[r²SCAN with HSE06 band edges] boron subarsenide (B6As), N replacing As (N_As): (0/-) thermodynamic transition level above the valence band edge = 2.41 eV, (0/-) thermodynamic transition level below the conduction band edge = 0.99 eV, (-/2-) thermodynamic transition level above the valence band edge = 3.29 eV, (-/2-) thermodynamic transition level below the conduction band edge = 0.12 eV